Q: What does r2SCAN+rVV10 give for Ce2AgBr8 (space group C2/m)?
A: The calculated E$_{CBM}$ − E$_{VBM}$ in the gapped spin channel is 1.59 eV.

Q: What does r2SCAN+U give for silver manganese oxide (AgMn$_{3}$O$_{8}$) (space group C2/m)?
A: The calculated E$_{CBM}$ − E$_{VBM}$ in the gapped spin channel is 1.95 eV.

Task: estimate the r2SCAN+U result for silver chromium neptunium oxide (AgCrNpO$_{6}$) (space group P$\bar{3}$1c).
Answer: calculated E$_{CBM}$ − E$_{VBM}$ in the gapped spin channel 2.51 eV

Q: What does r²SCAN give for tetragonal AlMnCu₂Se₄ (space group I-42m, no. 121)?
A: The calculated E$_{CBM}$ − E$_{VBM}$ in the gapped spin channel is 1.95 eV.

Q: What does r²SCAN give for barium yttrium rhenium oxide (Ba$_{2}$YReO$_{6}$) (space group Fm$\bar{3}$m)?
A: The calculated E$_{CBM}$ − E$_{VBM}$ in the gapped spin channel is 3.08 eV.

Q: What does r2SCAN+U+rVV10 give for rhombohedral PtCu₂CsCl₈ (space group R-3, no. 148)?
A: The calculated E$_{CBM}$ − E$_{VBM}$ in the gapped spin channel is 1.57 eV.

Q: What does r²SCAN give for Ce4PaO10 (space group I4/m)?
A: The calculated E$_{CBM}$ − E$_{VBM}$ in the gapped spin channel is 2.81 eV.

Q: What does r2SCAN+U give for Ni4Pd2O9 (space group P-3c1)?
A: The calculated E$_{CBM}$ − E$_{VBM}$ in the gapped spin channel is 1.96 eV.